DFT results

Crystal, Space group, Method, Result
In2AsP, I-42d, r2SCAN+rVV10, As NQCC (absolute value) 3.74 MHz; highest As NQR frequency 1.87 MHz; main component V_zz of the EFG tensor at P 0.24 ×10²¹ V/m²; asymmetry parameter η of the P EFG tensor 0.00
K3NaV2Cl9, C2/m, r2SCAN+U+rVV10, V NQCC (absolute value) 4.72 MHz; highest V NQR frequency 1.01 MHz
Ca2InRhO6, P2_1/c, DFT-r2SCAN, In NQCC (absolute value) 113 MHz; highest In NQR frequency 17.9 MHz; main component V_zz of the EFG tensor at Rh 14.9 ×10²¹ V/m²; asymmetry parameter η of the Rh EFG tensor 0.33
BaSr2Ca10, Fmmm, DFT-r2SCAN, Sr NQCC (absolute value) 20.3 MHz; highest Sr NQR frequency 3.27 MHz
SrLa3NiCoO8, Pm, r2SCAN+U, Ni NQCC (absolute value) 13.1 MHz; highest Ni NQR frequency 6.54 MHz; main component V_zz of the EFG tensor at Co -14.4 ×10²¹ V/m²; asymmetry parameter η of the Co EFG tensor 0.37; Co NQCC (absolute value) 146 MHz; highest Co NQR frequency 30.8 MHz
SrCuSeF, P4/nmm, DFT-r2SCAN, Cu NQCC (absolute value) 0.208 MHz; highest Cu NQR frequency 0.104 MHz; main component V_zz of the EFG tensor at Se 0.22 ×10²¹ V/m²; asymmetry parameter η of the Se EFG tensor 0.00; main component V_zz of the EFG tensor at F 0.87 ×10²¹ V/m²; asymmetry parameter η of the F EFG tensor 0.00
Sr3BiAs, P2_1/c, r2SCAN+rVV10, As NQCC (absolute value) 38.9 MHz; highest As NQR frequency 21.5 MHz
Y5Sb4S, I4/m, r2SCAN+rVV10, S NQCC (absolute value) 1.41 MHz; highest S NQR frequency 0.707 MHz